First-principles data

C16H12 (space group P2_1/c, no. 14); r²SCAN+rVV10; K_0: 12 GPa
UGeO4 (space group I4_1/amd, no. 141); r²SCAN+U; K_0: 182 GPa